| Formula | Symmetry | Method | Remark | Result |
|---|---|---|---|---|
| Li3In | Fm-3m, no. 225 | DFT-PBEsol | doubtful | unit-cell volume (Z = 4) 283.4 Å³ |
| TaNb2C2 | R-3m | DFT (r2SCAN) | - | volume of the unit cell (hexagonal axes) 193.4 Å³; number of atoms in the cell 15; volume per atom 12.89 Å³ |
| W2Ge3 | I4/mmm, no. 139 | DFT (r2SCAN) | - | volume of the conventional unit cell (10 atoms) 151.3 Å³ |
| Mg4CoIn7Sn4As16 | I-4 | r2SCAN+rVV10 | - | cell volume V 1736 Å³; number of atoms in the cell 64 |
| Li2Sc2MgTi2B12 | R3m | DFT (r2SCAN) | - | unit cell volume (hexagonal axes) 562.0 Å³; number of atoms in the cell 57; volume per atom 9.860 Å³ |
| MgMn5Cr(PO4)6 | P1, no. 1 | r2SCAN+U | - | unit-cell volume (37 atoms) 438.1 Å³; volume per atom 11.84 Å³ |
| Na2PtI2Br4 | P-1, no. 2 | r2SCAN+D3(BJ) | - | unit cell volume (9 atoms) 273.6 Å³ |
| CoPtSe4 | C2/m, no. 12 | rev-vdW-DF2 | - | unit cell volume (Z = 2) 229.6 Å³; volume per atom 19.13 Å³ |